Calculated properties

| compound | symmetry | system | functional | result |
|---|---|---|---|---|
| TlCsO2 | C2/m | - | r2SCAN | isotropic shear modulus μ (Hill approximation) 22.84 GPa; Hill-averaged Young's modulus 62.56 GPa; C11 118.8 GPa; C12 87.25 GPa; C13 42.88 GPa; C33 138.3 GPa |
| Ag2AuPt | R3m | - | EAM (force field) | isotropic shear modulus μ (Hill approximation) 35.22 GPa; Hill-averaged Young's modulus 97.06 GPa; C11 207.8 GPa; C12 119.3 GPa; C13 94.42 GPa; C33 172.3 GPa |
| NbSiC2 | R3m | - | PET-OMat-S (machine-learned potential) | isotropic shear modulus μ (Hill approximation) 78.37 GPa; Hill-averaged Young's modulus 205.9 GPa; C11 324.9 GPa; C12 107.8 GPa; C13 103.6 GPa; C33 383.0 GPa |
| In3AlSb4 | I-42m | - | PBEsol | isotropic shear modulus μ (Hill approximation) 22.40 GPa; Hill-averaged Young's modulus 57.63 GPa; C11 65.16 GPa; C12 34.86 GPa; C13 34.90 GPa; C33 65.09 GPa |
| Li2ScTlS2Se2 | P1 | - | PBEsol | isotropic shear modulus μ (Hill approximation) 10.23 GPa; Hill-averaged Young's modulus 27.87 GPa; highest zone-center phonon frequency of the computed cell 364.1 1/cm; LiTlSSe–LiScSSe mixing energy (Cc endmembers as reference) 8.202 meV atom⁻¹; Poisson's ratio (Hill) 0.363; longitudinal wave velocity of the polycrystalline aggregate 3.393 km s⁻¹ |
| VNb4TaC3 | P3m1 | - | PET-OMat-S (machine-learned potential) | isotropic shear modulus μ (Hill approximation) 85.43 GPa; Hill-averaged Young's modulus 226.2 GPa; C11 388.5 GPa; C12 122.7 GPa; C13 127.5 GPa; C33 391.0 GPa |
| imiterite (HgAg2S2) | P21/c | - | PET-OMAD-S (machine-learned potential) | isotropic shear modulus μ (Hill approximation) 14.68 GPa; Hill-averaged Young's modulus 40.96 GPa; Poisson's ratio (Hill) 0.395; longitudinal wave velocity of the polycrystalline aggregate 3.241 km s⁻¹; transverse elastic wave velocity in the polycrystal 1.350 km s⁻¹; Debye temperature (elastic) 168.0 K |
| AlReV2 | P42/mmc | - | PET-OMat-S (machine-learned potential) | isotropic shear modulus μ (Hill approximation) 91.82 GPa; Hill-averaged Young's modulus 238.8 GPa; C11 316.7 GPa; C12 140.2 GPa; C13 120.4 GPa; C33 407.8 GPa |
| Hf2N2Se | P63/mmc | - | BEEF-vdW | isotropic shear modulus μ (Hill approximation) 71.57 GPa; Hill-averaged Young's modulus 186.5 GPa; C11 262.1 GPa; C12 139.9 GPa; C13 92.00 GPa |
| Co3Mn2Si | P63/mmc | at the lattice parameters of Ti2Co3Si | MACE-MPA-0 (machine-learned potential) | isotropic shear modulus μ (Hill approximation) 68.34 GPa; Hill-averaged Young's modulus 173.6 GPa; C11 228.2 GPa; C12 77.73 GPa; C13 76.53 GPa; C33 216.5 GPa |
| Lu2Ba3O7 | I4/mmm | - | MACE-MPA-0 (machine-learned potential) | isotropic shear modulus μ (Hill approximation) 40.85 GPa; Hill-averaged Young's modulus 105.8 GPa; C11 171.9 GPa; C12 54.07 GPa; C13 46.77 GPa; C33 138.4 GPa |
| CuRu2Ti3 | P4/mmm | - | PET-MAD-S 1.6 (machine-learned potential) | isotropic shear modulus μ (Hill approximation) 67.88 GPa; Hill-averaged Young's modulus 175.1 GPa; C11 248.7 GPa; C12 84.49 GPa; C13 97.38 GPa; C33 196.8 GPa |
| Ag5Pd3 | C2/m | - | EAM (force field) | isotropic shear modulus μ (Hill approximation) 36.75 GPa; Hill-averaged Young's modulus 100.3 GPa; highest zone-center phonon frequency of the computed cell 190.1 1/cm; alloy formation energy referenced to the P63/mmc phases of silver and palladium 66.97 meV atom⁻¹; Poisson's ratio (Hill) 0.364; longitudinal wave velocity of the polycrystalline aggregate 3.939 km s⁻¹ |
| GaCu3S4 | I-42m | - | MACE-MPA-0 (machine-learned potential) | isotropic shear modulus μ (Hill approximation) 26.11 GPa; Hill-averaged Young's modulus 69.96 GPa; C11 91.45 GPa; C12 63.54 GPa; C13 63.32 GPa; C33 91.66 GPa |
| In3Al2GaSb6 | P31m | - | PBEsol | isotropic shear modulus μ (Hill approximation) 24.05 GPa; Hill-averaged Young's modulus 61.66 GPa; highest zone-center phonon frequency of the computed cell 297.8 1/cm; InGaSb2–InAlSb2 mixing energy (P3m1 endmembers as reference) 1.419 meV atom⁻¹; Poisson's ratio (Hill) 0.282; empirical Vickers hardness estimate 3.632 GPa |
| CdHgP4 | F222 | - | PET-OMAD-S (machine-learned potential) | isotropic shear modulus μ (Hill approximation) 24.09 GPa; Hill-averaged Young's modulus 62.18 GPa; highest zone-center phonon frequency of the computed cell 450.5 1/cm; Poisson's ratio (Hill) 0.290; longitudinal wave velocity of the polycrystalline aggregate 3.839 km s⁻¹; transverse elastic wave velocity in the polycrystal 2.086 km s⁻¹ |
| HgAgRbS2 | I-4m2 | - | PBEsol | isotropic shear modulus μ (Hill approximation) 11.41 GPa; Hill-averaged Young's modulus 30.50 GPa; C11 70.13 GPa; C12 15.86 GPa; C13 18.19 GPa |
| CaZnSiGeN4 | I-4 | - | MACE-MPA-0 (machine-learned potential) | isotropic shear modulus μ (Hill approximation) 65.46 GPa; Hill-averaged Young's modulus 171.6 GPa; C11 267.9 GPa; C12 88.86 GPa; C13 132.3 GPa; C33 152.9 GPa |
| AgNaPo | P4/nmm | - | PET-MAD-S 1.6 (machine-learned potential) | isotropic shear modulus μ (Hill approximation) 10.47 GPa; Hill-averaged Young's modulus 27.78 GPa; C11 53.15 GPa; C12 9.65 GPa; C13 19.50 GPa; C33 36.86 GPa |
| AlZnAgS3 | Cm | - | PET-OMAD-S (machine-learned potential) | isotropic shear modulus μ (Hill approximation) 24.48 GPa; Hill-averaged Young's modulus 65.97 GPa; Poisson's ratio (Hill) 0.347; longitudinal wave velocity of the polycrystalline aggregate 5.077 km s⁻¹; transverse elastic wave velocity in the polycrystal 2.456 km s⁻¹; Debye temperature (elastic) 301.7 K |
| Al3Ga4NAs6 | R3m | - | MACE-MPA-0 (machine-learned potential) | isotropic shear modulus μ (Hill approximation) 20.98 GPa; Hill-averaged Young's modulus 57.70 GPa; C11 99.74 GPa; C12 79.21 GPa; C13 47.14 GPa; C33 146.5 GPa |
| Ga2AlMn6Si3 | Immm | - | MACE-MPA-0 (machine-learned potential) | isotropic shear modulus μ (Hill approximation) 61.22 GPa; Hill-averaged Young's modulus 158.2 GPa; highest zone-center phonon frequency of the computed cell 296.0 1/cm; Poisson's ratio (Hill) 0.292; longitudinal wave velocity of the polycrystalline aggregate 5.721 km s⁻¹; transverse elastic wave velocity in the polycrystal 3.099 km s⁻¹ |
| NbBaSbO6 | Cm | - | PBEsol | isotropic shear modulus μ (Hill approximation) 37.66 GPa; Hill-averaged Young's modulus 98.08 GPa; highest zone-center phonon frequency of the computed cell 822.4 1/cm; BaNb2O6–BaSb2O6 mixing energy (C2/m endmembers as reference) 21.94 meV atom⁻¹; Poisson's ratio (Hill) 0.302; longitudinal wave velocity of the polycrystalline aggregate 5.035 km s⁻¹ |
| KGeAs | R3m | - | PET-OMat-S (machine-learned potential) | isotropic shear modulus μ (Hill approximation) 18.80 GPa; Hill-averaged Young's modulus 46.33 GPa; C11 60.63 GPa; C12 15.75 GPa; C13 13.41 GPa; C33 53.84 GPa |